Computed values

* AgAlBrCl3 [P1, #1]: HSE06 calculated Eg 4.9 eV
* AgSnGaF6 [P3, #143], (0001) in-plane biaxial strain of +3%: PBEsol+D3(BJ) (remark: doubtful: this method may have relaxed the cell to another structure than the given one) strain energy per atom 6.407 meV/atom, mean biaxial stress (tension positive) 2.720 GPa
* Pb4CdSe2STe2 [Cm]: PBEsol atomic volume 28 A^3/atom
* Sc3Ir4Zn [R-3m, #166]: r2SCAN shear modulus G 78.3 GPa, Young's modulus (Y) 206 GPa, Poisson's ratio ν 0.32, ρ_calc 12.8 g/cm3, bulk modulus B 187 GPa, universal anisotropy index A^U 0.19
* BaPt2Au4 [I4/mmm, #139]: r2SCAN (ρλ)_max (worst transport axis) 34.8 ×10⁻¹⁶ Ω m²
* TiTaMo [Cmcm]: r2SCAN CIE 1976 lightness 79, CIELAB a* 4, colour coordinate b* 4, C* 6
* Cu3VO6 [Cmc2_1, #36], T = 300 K: r2SCAN heat capacity at constant volume (Cv) 2.50 MJ/(m³ K)
* SrGa2Sb2 [R-3m]: r2SCAN+rVV10 average Bader charge of Sr 1.39 e, average Bader charge of Ga 0.30 e, average Bader charge of Sb -1.00 e
* Hf4Hg3TlN2 [P-3m1], (0001) surface: r2SCAN γ_surf 0.8 J/m²
* Ba4Fe2S4I5 [I4/m, #87], T = 300 K: r2SCAN+rVV10 median mean free path Λ of thermal energy carriers 7.9 nm, median speed of heat-carrying phonons 1.6 km/s, median phonon scattering time for heat-carrying modes 6.4 ps
* Rb2CuF5 [P4/mmm, #123]: r2SCAN conduction-band effective mass 3.00 m0
* Cu2Si [Cmmm, #65]: r2SCAN shear modulus G 47.1 GPa, Young's modulus (Y) 128 GPa, Poisson's ratio ν 0.36, ρ_calc 7.21 g/cm3, bulk modulus B 155 GPa, universal anisotropy index A^U 0.55
* YScRuAg [P4mm, #99], neutral interstitial Y, 32 atoms/cell: HSE06 near-Fermi-level density of states (DOS, window half-width ≈ 0.4 eV) 0.440 states/eV per atom
* MgAu3Al2 [P4/mmm]: r2SCAN heat of formation -0.4 eV/atom
* Ho(OH)2Cl [P21/m], at 300 K: r2SCAN+rVV10 median vg (heat carriers, lowest-κ direction) 1.8 km/s, median phonon lifetime (heat-carrying modes, minimum-κ direction) 19 ps
* AlB4P3As2 [R3m, #160], pressure: 6 GPa: HSE12 calculated Eg 0.9 eV
* HfGe2(010) [Cmcm] contact on CoAsS(010) [Pca2_1]: r2SCAN+rVV10 with HSE06 band edges (remark: this method failed a lab check: a barrier's change between two metals on one substrate) n-SBH 0.645 eV, p-SBH 1.14 eV
* monoclinic ZrO2 [P21/c], Ge on Zr's site next to N on O's site: HSE06 ε(-/3-) − Ev 4.21 eV, Ec − ε(-/3-) 1.00 eV
* TlInThCl6 [P-31c, #163]: r2SCAN+rVV10 calculated minimum direct band gap 3.71 eV, calculated band gap with SOC 3.57 eV
* ScAl3 [P6_3/mmc, #194]: r2SCAN resistivity ρa at T = 300 K 16 μΩ-cm, ρc(300 K) 18 μΩ-cm
* Ba2LaRhO6 [Fm-3m, #225], N-for-O substitution, on 1 of 18 sublattice sites: PBEsol near-Fermi-level density of states (DOS, window half-width ≈ 0.4 eV) 0.416 states/eV per atom, spin polarization P close to the Fermi level -48.37 %, M_tot per cell 2.978 μB, largest local magnetic moment (spin contribution) 0.964 μB
* SrPd2Bi2 [P2_1/m, #11], (11-2)-oriented surface: r2SCAN γ_surf 0.7 J/m²
* Au3SnSb2 [I4/mmm]: r2SCAN bulk modulus B0 80 GPa
* AgZn2F5 [Cmcm, #63], mobile holes (h⁺): HSE06 + SOC maximum power factor per unit relaxation time (PF/τ) at 300 K 19 ×10¹⁰ W/(m K² s), maximum power factor per unit relaxation time (PF/τ) at 600 K 27 ×10¹⁰ W/(m K² s), maximum power factor per unit relaxation time (PF/τ) at 900 K 30 ×10¹⁰ W/(m K² s)